DFT results

At the r²SCAN level, the (010) face of orthorhombic MnMg$_2$SrN$_4$ (Pmn2$_1$) (outermost layer Mg$_2$N$_2$, subsurface N) shows a WF of 2.75 eV.
According to r²SCAN, the (001) face of tetragonal Ir$_2$CsGe$_2$ (I4/mmm) has a WF of 1.21 eV.
According to GGA-PBEsol, the (110) face of tetragonal Ni$_3$PtCo (I4mm) (t$_{film}$ = 5.5 Å) has a WF of 5.17 eV.
According to r2SCAN+rVV10, the (111) face of cubic Bi$_2$Rb (Fd$\bar{3}$m) has a WF of 2.49 eV.
According to HSE06, the (100) face of tetragonal LaCaBa (P4/nmm) (t$_{film}$ = 5.9 Å) has a WF of 2.57 eV.
According to GGA-PBEsol, the (100) surface of GeAs (Fm-3m) has a WF of 4.60 eV.
At the r²SCAN level, the (100) face of cubic InCu$_4$Tb (F$\bar{4}$3m) (outermost layer 2 Cu, subsurface In) shows a WF of 4.15 eV.
According to r²SCAN, the (211) face of cubic AlW$_3$ (Pm$\bar{3}$n) has a WF of 4.45 eV.
At the GGA-PBEsol level, the (013) face of orthorhombic PtHfSi (Pnma) shows a WF of 4.39 eV.
At the r²SCAN level, the (101) surface of ZrAg2 (I4/mmm) (ending in half a plane of Zr over Ag) shows a WF of 3.65 eV.
At the GGA-PBEsol level, the (11$\bar{2}$0) face of rhombohedral SnPdSe$_2$ (R$\bar{3}$m) (t$_{film}$ = 5.9 Å) shows a WF of 4.64 eV.
According to r²SCAN, the (100) face of tetragonal InPt$_5$P (P4/mmm) (outermost layer Pt$_2$In, subsurface Pt$_3$P) has a WF of 4.65 eV.
According to r²SCAN, the (110) surface of TiRu3O8 (Immm) (ending in O over RuO2) has a WF of 5.83 eV.
At the r2SCAN+rVV10 level, the (103) surface of Ba7Bi3O2 (I4/mmm) (ending in Ba over BaO) shows a WF of 2.21 eV.
At the r2SCAN+rVV10 level, the (001) surface of K6ZnBi5 (Pmmn) (ending in 2 Bi over K) shows a WF of 2.54 eV.
According to r2SCAN+rVV10, the (001) face of orthorhombic Bi$_5$Y$_4$Ca (Immm) (outermost layer half a plane of CaBi, subsurface Y) has a WF of 4.30 eV.
According to r²SCAN, the (001) face of tetragonal Sn$_2$AlLa$_9$ (P4/mmm) (outermost layer LaSn, subsurface 2 La and LaSn) has a WF of 2.63 eV.
At the r²SCAN level, the (001) surface of CaPdAl (Pbcm) (ending in half a plane of Al over CaPd) shows a WF of 3.57 eV.
According to r²SCAN, the (010) surface of SrAu3In3 (Pmmn) (ending in half a plane of SrAuIn over In) has a WF of 3.50 eV.
At the vdW-DF-C09 level, the (10$\bar{1}$0) face of hexagonal GaIrSc (P$\bar{6}$2m) (t$_{film}$ = 18.2 Å) shows a WF of 3.21 eV.
According to r²SCAN, the (11$\bar{2}$1) face of hexagonal zirconium ruthenium phosphide (outermost layer RuP, subsurface Zr) has a WF of 4.12 eV.
At the HISS+SOC level, the (001) face of orthorhombic MoZr$_2$Si$_6$ (C222) (t$_{film}$ = 6.7 Å) shows a WF of 3.37 eV.
According to r²SCAN, the (110) face of cubic AlCuMn$_2$ (Fm$\bar{3}$m) has a WF of 4.51 eV.
According to r²SCAN, the (110) face of monoclinic CuZr (Cm) (outermost layer Cu, subsurface Zr and Cu) has a WF of 4.09 eV.